DFT results

compound & symmetry & system & method & remark & result & expt. \\
\hline
Ni$_2$MgCaGe$_2$ & No. 164 & - & r²SCAN & - & reflectance dip wavelength 460 nm; reflectance at the dip minimum 34 % & - \\
Zn$_5$Be$_3$S$_7$Se & No. 156 & - & r²SCAN & - & calculated E$_{gap}$ 2.60 eV & - \\
AsPSe$_4$ & No. 15 & - & r2SCAN+rVV10 & - & mean net atomic charge of As from Bader analysis 0.60 e; mean net atomic charge of P from Bader analysis 0.52 e; mean net atomic charge of Se from Bader analysis -0.28 e & - \\
AuTeO$_4$ & No. 12 & - & r²SCAN & - & shear elastic modulus 65.9 GPa; modulus of elasticity 165 GPa; transverse contraction ratio 0.25; calculated density 8.36 g/cm3; bulk modulus 105 GPa; A^U 3.9 & - \\
1L BiOI in contact with Sb(01$\bar{1}$2) & - & - & r2SCAN+rVV10 with HSE06 band edges & this method failed a lab check: a barrier's change between two contacts, against spectra & p-type barrier height 2.333 eV & - \\
Mn$_3$ZnO$_7$ & No. 148 & - & r²SCAN & the magnetic order is undecided & net magnetization 0.82 Bohr magnetons per atom & - \\
TaVNi12In2 & I4/mmm & - & PBEsol & - & density of states within about 0.4 eV of the Fermi energy 0.567 states/eV per atom & - \\
Pd(001)–InTaO$_4$(010) (wolframite type) interface & - & - & r2SCAN+rVV10 & - & vertical distance across the interface 1.97 Å & - \\
RbAuC2 & P4/mmm & -3% uniaxial strain along [001] & vdW-DF-cx & - & elastic strain energy 31.84 meV atom⁻¹; longitudinal stress in uniaxial tension (+) or compression (−) -13.90 GPa & - \\
SnBi$_4$S$_7$ & No. 164 & p-type transport & HSE06 + SOC & - & S (300 K, doping 1e+18 cm⁻³) 680 μV/K; S (300 K, doping 1e+19 cm⁻³) 482 μV/K; S (300 K, doping 1e+20 cm⁻³) 289 μV/K; S (300 K, doping 1e+21 cm⁻³) 111 μV/K & - \\
lanthanum monotelluride & No. 194 & - & r2SCAN+rVV10 & - & worst-axis resistivity scaling figure of merit ρ$_0$ × λ 36.5 ×10⁻¹⁶ Ω m² & - \\
YWO4Br & C2/m & - & r²SCAN & - & number of 4p electrons per bromine atom in filled states 5.5; VBM-referenced center of mass of the occupied Br 4p partial DOS -1.41 eV & - \\
Zn$_4$Y & No. 139 & - & r²SCAN & - & density of electronic states at ε$_F$ 0.23 per eV per atom & - \\
Ni$_8$Mn & No. 139 & - & r²SCAN & - & on-site magnetic moment m_Mn 3.50 Bohr magnetons & - \\
BaNb2O6 & C2221 & - & r²SCAN & - & mean net atomic charge of Ba from Bader analysis 1.67 e; mean net atomic charge of Nb from Bader analysis 2.86 e; mean net atomic charge of O from Bader analysis -1.23 e & - \\
Ca$_3$SbP & No. 51 & Mössbauer signal from 121Sb nuclei & r2SCAN+rVV10 & - & isomeric shift of Sb referred to InSb 1.52 mm/s; Sb quadrupole coupling constant -3.97 mm/s; EFG tensor eigenvalue V$_{zz}$ for Sb 9.05 ×10²¹ V/m²; η$_Q$(Sb) 0.92 & - \\
TiHf$_2$Ba$_3$O$_9$ & No. 164 & (10$\bar{1}$2) slab, a half-occupied layer of O termination above Ba$_3$Hf$_2$TiO$_3$, from the bulk band edges & r²SCAN & - & surface ionization potential 6.36 eV & - \\
In$_2$YbS$_4$ & No. 66 & - & r²SCAN & - & bulk modulus 40.3 GPa & - \\
Al$_4$La$_3$Si$_4$ & No. 71 & - & r²SCAN & - & ratio of absorption cross-section to particle volume for a small sphere suspended in water at wavelengths of 400 to 700 nm 17 μm²/μm³; ratio of absorption cross-section to particle volume for a small sphere suspended in water at wavelengths of 700 to 1350 nm 4.6 μm²/μm³ & - \\
NbTi$_4$C$_4$ & No. 87 & - & r²SCAN & - & intraband plasma frequency Ω$_p$ 3.7 eV; r.m.s. band velocity at the Fermi level 0.37 ×10⁶ m/s; N(E$_F$) for both spins 0.43 per eV per atom; total e–ph coupling constant 0.47; electron-phonon coupling parameter for transport 0.52; energy below which phonons contribute 50% of the transport coupling constant λ$_{tr}$ 36 meV & - \\
AlLaCa$_2$ & No. 99 & - & r²SCAN & - & density of electronic states at ε$_F$ 0.51 per eV per atom & - \\
ReBa$_2$LiN$_4$ & No. 11 & - & r²SCAN & - & distance to the convex hull 0.0 meV atom⁻¹; cohesive energy per atom 5.05 eV/atom; calculated density 6.29 g/cm3; formation enthalpy with spin-orbit coupling -0.997 eV/atom & - \\
AgCuI2 & I-42d & - & r²SCAN & - & net magnetization 0.00 Bohr magnetons per atom & - \\
Ti2V2Mo3 & R-3m & - & r²SCAN & - & titanium 3d density of states at the Fermi energy per eV per titanium atom 0.90; vanadium 3d density of states at the Fermi energy per eV per vanadium atom 0.98; molybdenum 4d density of states at the Fermi energy per eV per molybdenum atom 0.54 & - \\
79.6SnO$_2$-10.5In$_2$O$_3$-9.9ZnO glass (mol%) & - & - & r²SCAN & a learned potential made the glass & static dielectric constant 14.497 & - \\
TiCa$_4$N$_4$ & No. 2 & - & r²SCAN & - & CBM effective mass 0.59 m_e & - \\
Si$_{45}$C$_{55}$ glass (mass density 2.660 g cm⁻³) & - & - & r2SCAN+rVV10 & a learned potential made the glass; the glass is under strong stress; this method failed its lab check; its conductivities tend to be low & Allen–Feldman thermal conductivity κ$_{AF}$ at T = 600 K 1.63 W/(m·K) & - \\
1T-rhodium ditelluride & - & - & r²SCAN & - & total e–ph coupling constant 0.85; Σλ_ν/λ for the three lowest phonon branches (ν = 1–3) 68 %; critical temperature for superconductivity 3.9 K; anisotropic superconducting transition temperature 4.1 K; critical temperature T$_c$ estimated with McMillan's equation 4.3 K; T$_c$^AD 4.5 K & RhTe2 (phase not stated): superconducting temperature 1.51 K \\
CsPbCO3F & P-6m2 & +1% biaxial strain in the (0001) plane & HSE06+BSE & - & binding energy E$_b$ of the lowest-energy direct exciton 0.674 eV; refractive index at λ = 589 nm from the Bethe–Salpeter equation 2.002 & - \\
NbGaBaO$_5$ & No. 15 & - & HSE06 & - & calculated E$_{gap}$ 4.43 eV & - \\
C$_{12}$H$_{26}$N$_8$O$_{10}$Pt & No. 2 & - & r2SCAN+rVV10 & - & shear elastic modulus 8.0 GPa; modulus of elasticity 20.6 GPa; transverse contraction ratio 0.30; calculated density 2.10 g/cm3; bulk modulus 15.1 GPa; A^U 2.4 & - \\
ordered LaTe$_{0.75}$S$_{0.25}$ & No. 65 & - & r2SCAN+rVV10 & - & ratio of absorption cross-section to particle volume for a small sphere suspended in water at wavelengths of 400 to 700 nm 19 μm²/μm³; ratio of absorption cross-section to particle volume for a small sphere suspended in water at wavelengths of 700 to 1350 nm 18 μm²/μm³ & - \\